Formula, Symmetry, Functional, Remark, Bulk modulus B [GPa]
zirconium tetrafluoride, "Cmme, No. 67", r2SCAN+rVV10, -, 73
RbSmC2O6, "C2/c, No. 15", DFT (r2SCAN), -, 60
Ti3Nb2B6, Cmmm, DFT (r2SCAN), -, 248
FeMgB4, "Cmmm, No. 65", DFT (r2SCAN), -, 207
Pd3Te4, "R-3m, No. 166", r2SCAN+rVV10, -, 65
TiAlLiO4, "Imma, No. 74", r2SCAN+U+rVV10, -, 155
RhLa2, "P-3m1, No. 164", hybrid DFT (HSE06), -, 22
HfZr2TaN4, P2/m, DFT (r2SCAN), -, 287
AlNiNd, "P-62m, No. 189", DFT (r2SCAN), -, 88
Sc4Ru5In, P4/mmm, DFT (r2SCAN), -, 157
IrFeSrO6, "P312, No. 149", DFT (r2SCAN), -, 108
Cr2RhTe6, P-31m, r2SCAN+rVV10, -, 42
Y3Mg3CuAu2, P-62m, DFT (r2SCAN), -, 72
AlZrGe, "P-62m, No. 189", PET-OMat-S (machine-learned potential), doubtful: the cell is unstable against strain in DFT, 106
MgZnY4O8, F-43m, optPBE-vdW, -, 117
TiSnS4, C2/m, r2SCAN+rVV10, -, 36